First-principles data

## K3CaCe2O6 (space group C2/m)
r2SCAN+U results
calculated whole band gap of the insulating spin: 4.16 eV

## monoclinic Mn2Na3O6 (space group C2)
r2SCAN+U results
calculated whole band gap of the insulating spin: 3.68 eV